Formula, Symmetry, Functional, Remark, Result
half-Heusler TiNiSb, -, r²SCAN+rVV10, -, net magnetic moment 0.00 μB/formula unit
Nb6CoRu5, C2/m, r²SCAN, -, total spin moment per formula unit 1.71 μB
Ti3VS6, R-3, PBEsol, other calculations of this phase find no net moment, net moment per formula unit 1.78 μB
MnVO4, Pmc2_1, HSE06, another spin order may be lower, magnetic moment 4.00 μB/formula unit
NiGa2S4, C2/m, rVV10+SOC, -, net magnetic moment 0.00 μB per formula unit
defect chalcopyrite cadmium aluminum selenide, I-4, r²SCAN, -, total spin moment 0.00 μB per formula unit
InSCl, Pmmn, HSE06+D3, -, total magnetic moment 0.00 μB per formula unit
AgMgGaSe3, Cm, r²SCAN, -, total spin moment 0.00 μB/formula unit
Ir6BeGa4Si, P4mm, r²SCAN, -, net magnetic moment 0.00 μB/formula unit
Al2Ge2O7, P-1, r²SCAN, -, net magnetic moment 0.00 μB/formula unit
RbHfF5, Pnma, r²SCAN, -, total spin moment per formula unit 0.00 μB
MnRu5, P2/m, vdW-DF-C09, another spin order may be lower, net magnetic moment 1.19 μB per formula unit
CaRe9Ru50, P-62m, r²SCAN, -, total spin moment 0.00 μB per formula unit
LaRuGa2, Pnma, r²SCAN, -, total spin moment 0.00 μB/formula unit
MnFe, Pm-3m, r²SCAN, -, total spin moment 0.00 μB/formula unit
L12 NpGa3, -, HSE06, -, net magnetic moment 0.00 μB per formula unit
TaNb3Co2Si4, Pmm2, r²SCAN, the magnetic order is undecided, total magnetic moment 0.5 μB/formula unit
MnPd7, Fm-3m, r²SCAN, not the ground state; doubtful: two programs disagree under PBEsol, magnetic moment 6.43 μB/formula unit
NaH3S2, C2/m, r²SCAN+rVV10, -, total magnetic moment per formula unit 0.00 μB
Hf3V2CN4, P3m1, HSE06, another spin order may be lower, total spin moment 2.75 μB/formula unit
Ba3GeI2, C2/m, r²SCAN, -, magnetic moment 0.00 μB/formula unit
Co2FeSi, Fm-3m, AM05, -, net magnetic moment 5.19 μB per formula unit
PuCoC2, Amm2, vdW-DF2, other calculations of this phase find no net moment, total magnetic moment 4.94 μB per formula unit
Sr2ZrGeO6, Fm-3m, PBE0, -, net moment 0.00 μB/formula unit